DFT-r2SCAN predicts that barium tantalum oxide (Ba2Ta15O32) (space group R-3) has a width of the energy window where the principal components of Re ε differ in sign of 0.00 eV, a chroma √(a*² + b*²) of 5, a CIELAB L* of 57, a color coordinate a* of 0.00, a CIELAB b* of 5 and a smallest principal plasma frequency ħω_p of 0.62 eV.

r2SCAN+rVV10 gives praseodymium neodymium telluride (PrNdTe2) (space group P6_3mc) a width of the energy window where the principal components of Re ε differ in sign of 0.00 eV, a chroma √(a*² + b*²) of 33, a CIELAB L* of 65, a color coordinate a* of 17, a CIELAB b* of 29 and a smallest principal plasma frequency ħω_p of 1.91 eV.

DFT-r2SCAN predicts that intermetallic Pd3Zn10 (space group Cm) has a width of the energy window where the principal components of Re ε differ in sign of 0.00 eV, a chroma √(a*² + b*²) of 1, a CIELAB L* of 83, a color coordinate a* of 1, a CIELAB b* of 0.0 and a smallest principal plasma frequency ħω_p of 4.66 eV.

r2SCAN+rVV10 predicts that yttrium nickel phosphide (Y2Ni12P7) (space group P-6) has a width of the energy window where the principal components of Re ε differ in sign of 0.00 eV, a chroma √(a*² + b*²) of 6, a CIELAB L* of 73, a color coordinate a* of 1, a CIELAB b* of 6 and a smallest principal plasma frequency ħω_p of 1.23 eV.

DFT-r2SCAN gives intermetallic MgGaAl4 (space group Cmcm) a width of the energy window where the principal components of Re ε differ in sign of 0.00 eV, a chroma √(a*² + b*²) of 0.0, a CIELAB L* of 97, a color coordinate a* of 0.00, a CIELAB b* of 0.0 and a smallest principal plasma frequency ħω_p of 7.49 eV.

DFT-r2SCAN predicts that Ni4Al3Ge (space group R3) has a width of the energy window where the principal components of Re ε differ in sign of 0.00 eV, a chroma √(a*² + b*²) of 2, a CIELAB L* of 77, a color coordinate a* of 2, a CIELAB b* of 0.0 and a smallest principal plasma frequency ħω_p of 4.02 eV.

DFT-r2SCAN gives Tb12P3Se10 (space group P-1) a width of the energy window where the principal components of Re ε differ in sign of 0.00 eV, a chroma √(a*² + b*²) of 25, a CIELAB L* of 40, a color coordinate a* of 17, a CIELAB b* of -18 and a smallest principal plasma frequency ħω_p of 3.14 eV.

DFT-r2SCAN gives lanthanum osmium silicide (LaOsSi3) (space group I4mm) a width of the energy window where the principal components of Re ε differ in sign of 0.00 eV, a chroma √(a*² + b*²) of 5, a CIELAB L* of 79, a color coordinate a* of -1, a CIELAB b* of 4 and a smallest principal plasma frequency ħω_p of 3.64 eV.

DFT-r2SCAN predicts that ordered Mg0.25Cd0.75 (space group Pm-3m) has a width of the energy window where the principal components of Re ε differ in sign of 0.00 eV, a chroma √(a*² + b*²) of 3, a CIELAB L* of 95, a color coordinate a* of -3, a CIELAB b* of 0.0 and a smallest principal plasma frequency ħω_p of 9.26 eV.

DFT-r2SCAN predicts that tantalum aluminum boride (Ta3AlB8) (space group P6/mmm) has a width of the energy window where the principal components of Re ε differ in sign of 0.00 eV, a chroma √(a*² + b*²) of 7, a CIELAB L* of 80, a color coordinate a* of 3, a CIELAB b* of 7 and a smallest principal plasma frequency ħω_p of 4.99 eV.

DFT-r2SCAN gives intermetallic TiMoRe2 (space group Fm-3m) a width of the energy window where the principal components of Re ε differ in sign of 0.00 eV, a chroma √(a*² + b*²) of 2, a CIELAB L* of 80, a color coordinate a* of 1, a CIELAB b* of 0.0 and a smallest principal plasma frequency ħω_p of 3.93 eV.

r2SCAN+rVV10 predicts that α-PbO2 (space group Pbcn) has a width of the energy window where the principal components of Re ε differ in sign of 0.00 eV, a chroma √(a*² + b*²) of 0.0, a CIELAB L* of 53, a color coordinate a* of 0.00, a CIELAB b* of 0.0 and a solar-weighted absorptance of a planar surface of 78 %.

DFT-r2SCAN predicts that yttrium copper antimonide (YCuSb2) (space group P4/nmm) has a width of the energy window where the principal components of Re ε differ in sign of 0.26 eV, a chroma √(a*² + b*²) of 2, a CIELAB L* of 75, a color coordinate a* of 2, a CIELAB b* of 0.0 and a smallest principal plasma frequency ħω_p of 2.12 eV.

r2SCAN+rVV10 gives intermetallic Ba2Sn2Bi (space group Cmmm) a width of the energy window where the principal components of Re ε differ in sign of 0.00 eV, a chroma √(a*² + b*²) of 4, a CIELAB L* of 72, a color coordinate a* of 3, a CIELAB b* of -2 and a smallest principal plasma frequency ħω_p of 2.48 eV.

r2SCAN+rVV10 predicts that Sc4AsTe3 (space group P63/mmc) has a width of the energy window where the principal components of Re ε differ in sign of 0.00 eV, a chroma √(a*² + b*²) of 2, a CIELAB L* of 62, a color coordinate a* of 2, a CIELAB b* of 2 and a smallest principal plasma frequency ħω_p of 1.84 eV.

r2SCAN+rVV10 gives calcium bismuth oxide (Ca6Bi3O) (space group Cmc2_1) a width of the energy window where the principal components of Re ε differ in sign of 0.00 eV, a chroma √(a*² + b*²) of 7, a CIELAB L* of 65, a color coordinate a* of 0.00, a CIELAB b* of -7 and a smallest principal plasma frequency ħω_p of 1.15 eV.